DFT results

formula, symmetry, functional, result
B4Ba2CoIr2Rh, C222, HSE06, unit-cell volume 340.2 Å³; number of formula units Z 2; volume per atom 17.01 Å³
Cu2GeHgSSe2Te, P1, PET-OMAD-S (machine-learned potential), cell volume 184.7 Å³; number of formula units Z 1; volume per atom 23.09 Å³
AgAu14Sn, P4/mmm, r2SCAN, unit cell volume 285.4 Å³; number of atoms in the cell 16; volume per atom 17.84 Å³
AlGeSe, R-3m, r2SCAN, unit cell volume (hexagonal axes) 449.6 Å³; number of formula units Z 6